First-principles data

Task: estimate the r2SCAN meta-GGA result for La2ZnRhO6 in P21/c.
Answer: cell volume V (Z = 2) 249.4 Å³

Q: What does r2SCAN meta-GGA give for KCo2O4 in C2/m?
A: The volume of the conventional unit cell is 169.1 Å³, the number of formula units Z is 2 and the volume per atom is 12.08 Å³.

Task: estimate the r²SCAN+rVV10 result for monoclinic Cd₂ZnTe₃ in Cc, no. 9.
Answer: unit cell volume 775.7 Å³, number of formula units Z 4 and volume per atom 32.32 Å³

Task: estimate the r2SCAN meta-GGA result for tetragonal AgNbWO₆ in P4̄2₁m, no. 113.
Answer: volume of the unit cell 231.6 Å³ and number of atoms in the cell 18

Task: estimate the r2SCAN meta-GGA result for cubic Mo₆ReRh in Pm3̄, no. 200.
Answer: volume of the unit cell 123.0 Å³ and number of formula units Z 1

Q: What does r2SCAN meta-GGA give for orthorhombic TiTa₂Rh₅ in Pbam, no. 55?
A: The volume of the conventional unit cell is 238.9 Å³ and the number of formula units Z is 2.

Task: estimate the r²SCAN+rVV10 result for tetragonal CsNaH₂ in P4/nmm, no. 129.
Answer: unit cell volume 175.4 Å³ and number of atoms in the cell 8

Q: What does DFT (PBEsol) give for tetragonal Ti₂WGa₂ in P4/mbm, no. 127?
A: The unit-cell volume (10 atoms) is 153.5 Å³.

Q: What does r2SCAN meta-GGA give for Ni5Si3 in C2/c?
A: The cell volume V (32 atoms) is 357.1 Å³.

Task: estimate the DFT (PBEsol) result for rhombohedral InPb in R3̄m, no. 166.
Answer: unit-cell volume (hexagonal axes) 168.3 Å³, number of formula units Z 3 and volume per atom 28.05 Å³

Q: What does DFT (PBEsol) give for orthorhombic Ga₃Al₃N₄As₂ in Pmm2, no. 25?
A: The volume of the conventional unit cell is 169.3 Å³ and the number of formula units Z is 1.

Q: What does rev-vdW-DF2 give for trigonal WMo₂S₄Se₂ in P3m1, no. 156?
A: The conventional cell volume is 173.7 Å³ and the number of atoms in the cell is 9.

Q: What does r2SCAN meta-GGA give for Sr7Zr(BO3)6 in R-3?
A: The unit cell volume (hexagonal axes, Z = 3) is 1281 Å³.

Q: What does r²SCAN+D3(BJ) give for cubic Ag₄Br₃Cl in P4̄3m, no. 215?
A: The cell volume is 230.9 Å³ and the number of formula units Z is 1.

Q: What does SevenNet-0 (machine-learned potential) give for ZnHgSeTe in Pmm2?
A: The unit cell volume is 120.3 Å³, the number of atoms in the cell is 4 and the volume per atom is 30.07 Å³.

Task: estimate the HSE06 hybrid DFT result for MgB9N in R-3m.
Answer: conventional cell volume (hexagonal axes) 516.1 Å³ and number of formula units Z 6

Q: What does DFT (PBEsol) give for Ga3AlAsP3 in Pm?
A: The unit cell volume is 166.4 Å³ and the number of formula units Z is 1.

Task: estimate the r2SCAN meta-GGA result for TaCoNi2 in Fmmm.
Answer: conventional cell volume 190.4 Å³, number of formula units Z 4 and volume per atom 11.90 Å³

Q: What does r2SCAN meta-GGA give for tetragonal ScCu₂Zn₉ in I4₁/amd, no. 141?
A: The cell volume V is 688.3 Å³ and the number of formula units Z is 4.

Task: estimate the r2SCAN meta-GGA result for orthorhombic Ti₂ZnN in Cmcm, no. 63.
Answer: volume of the conventional unit cell 202.1 Å³ and number of atoms in the cell 16

Q: What does r2SCAN meta-GGA give for monoclinic CuHgSe₂ in P2₁/c, no. 14?
A: The unit cell volume is 356.5 Å³, the number of atoms in the cell is 16 and the volume per atom is 22.28 Å³.

Q: What does DFT (PBE) give for Zr5B4Cl in P-3m1?
A: The volume of the conventional unit cell (20 atoms) is 312.2 Å³ and the volume per atom is 15.61 Å³.

Q: What does SevenNet-0 (machine-learned potential) give for tetragonal La₁₀Ag₈ZnCu in I4/mmm, no. 139?
A: The volume of the conventional unit cell is 1106 Å³ and the number of atoms in the cell is 40.

Task: estimate the DFT (PBE) result for orthorhombic PbHgSSe in Pmm2, no. 25.
Answer: unit cell volume 113.0 Å³, number of atoms in the cell 4 and volume per atom 28.24 Å³

Task: estimate the r²SCAN+rVV10 result for CuTe2 in P-3m1.
Answer: cell volume V (3 atoms) 69.75 Å³

Q: What does r²SCAN+rVV10 give for triclinic Zr₂WO₇ in P1, no. 1?
A: The unit cell volume is 243.6 Å³ and the number of formula units Z is 2.

Task: estimate the DFT-LDA result for hexagonal PbSiC₂ in P6₃mc, no. 186.
Answer: unit cell volume 106.6 Å³ and number of atoms in the cell 8

Task: estimate the r2SCAN meta-GGA result for orthorhombic Hf₃SiN in Cmcm, no. 63.
Answer: unit-cell volume 316.4 Å³ and number of formula units Z 4

Task: estimate the DFT (PBE) result for orthorhombic SnSiO₄ in Cmmm, no. 65.
Answer: cell volume 123.0 Å³ and number of atoms in the cell 12

Q: What does PBE+rVV10L give for orthorhombic W₂MoSi₆ in Fmmm, no. 69?
A: The cell volume is 489.0 Å³ and the number of formula units Z is 4.

Q: What does r2SCAN meta-GGA give for ErNiRu in Imma?
A: The cell volume (12 atoms) is 191.5 Å³.

Task: estimate the MACE-MPA-0 (machine-learned potential) result for rhombohedral AlIn₃S₆ in R3, no. 146.
Answer: conventional cell volume (hexagonal axes) 639.2 Å³, number of formula units Z 3 and volume per atom 21.31 Å³